First-principles data

DFT (PBE) predicts that As1 Bi1 [F-43m] has a volume of the conventional unit cell of 302.6 Å³ and a number of atoms in the cell of 8.

r2SCAN+rVV10 predicts that CsBa2Bi [R-3m] has a volume of the unit cell (hexagonal axes, Z = 3) of 884.0 Å³.

r2SCANh gives Cu2 O4 Pt1 Zn1 [Cmmm] a unit-cell volume (16 atoms) of 183.2 Å³.

DFT-LDA gives cubic V3Si a unit-cell volume (8 atoms) of 98.37 Å³ and a volume per atom of 12.30 Å³.